Computed values

1. V4CrMn [P4/mmm]: DFT (PBEsol) formation energy per atom -0.17 eV atom⁻¹
2. Co2AlGe2 [P-3m1]: PET-OMat-S (machine-learned potential) formation energy per atom -0.30 eV atom⁻¹
3. InLaAl2Si [I4mm]: HSE06 hybrid DFT (remark: doubtful: it includes the strain energy of another functional's geometry) formation energy per atom -0.33 eV atom⁻¹
4. Ru3GaGe2 [P6/mmm]: HSE06 hybrid DFT (remark: doubtful: it includes the strain energy of another functional's geometry) formation energy per atom -0.16 eV atom⁻¹
5. NiCoZr2Ge2 [Pmc21], 1 + 1 superlattice: SevenNet-0 (machine-learned potential) formation energy per atom -0.77 eV atom⁻¹
6. Ga2As2STe5 [R3m]: BEEF-vdW formation energy per atom -0.09 eV atom⁻¹
7. Au9PtNi2 [C2/m]: DFT (PBEsol) formation energy per atom 0.06 eV atom⁻¹
8. TlSc(SeO4)2 [C2/m]: r2SCAN meta-GGA formation energy per atom -1.46 eV atom⁻¹
9. AlNiSr2 [R3m]: r²SCAN+rVV10 formation energy per atom -0.15 eV atom⁻¹
10. AgPdMg2 [Fm-3m]: BLYP formation energy per atom -0.56 eV atom⁻¹
11. RhNi3 [Pm-3m]: r2SCAN meta-GGA formation energy per atom 0.01 eV atom⁻¹
12. SrZnAl2S5 [P21/c]: r2SCAN meta-GGA formation energy per atom -1.41 eV atom⁻¹
13. C8H24F6N2Tc [R-3]: r²SCAN+rVV10 formation energy per atom -0.64 eV atom⁻¹
14. Tc2WSe4 [P1]: r2SCAN meta-GGA formation energy per atom -0.62 eV atom⁻¹
15. Y10CuAu [I4/mmm]: AM05 (remark: doubtful: it includes the strain energy of another functional's geometry) formation energy per atom -0.12 eV atom⁻¹
16. SnInAu2Ba [I-4m2]: r2SCAN meta-GGA formation energy per atom -0.63 eV atom⁻¹
17. NiTaGe [Pnma]: DFT (PBEsol) formation energy per atom -0.50 eV atom⁻¹
18. PtTiGe [P-6m2]: HSE06 hybrid DFT (remark: doubtful: it includes the strain energy of another functional's geometry) formation energy per atom -0.88 eV atom⁻¹
19. C8H24Cl2N2Si4 [P21/c]: r²SCAN+rVV10 formation energy per atom -0.41 eV atom⁻¹
20. InI2Br [P-1]: r²SCAN+rVV10 formation energy per atom -0.74 eV atom⁻¹
21. CuHf4N3 [R-3m]: r2SCAN meta-GGA formation energy per atom -1.42 eV atom⁻¹
22. Cd2YSbO6 [R3]: DFT (PBEsol) formation energy per atom -1.91 eV atom⁻¹
23. La2RuAgGa [P21/m]: r2SCAN meta-GGA formation energy per atom -0.40 eV atom⁻¹
24. Cs2SiF2Br2Cl2 [Fmmm]: DFT (PBEsol) formation energy per atom -2.08 eV atom⁻¹